First-principles data

| compound | space group | theory | density [g/cc] | formation energy ΔE_cp relative to the most competing phases [meV/atom] | E_coh [eV/atom] | observed |
|---|---|---|---|---|---|---|
| MoO2 | P63/mmc | r²SCAN+rVV10 | 6.35 | 86 | 5.97 | MoO2 (P21/c): cohesive energy = 6.03 eV per atom (atomization enthalpy at 298 K, from measured heats, thermochemical cycle); MoO2 (rutile-type): density = 6.47 g/cm³ |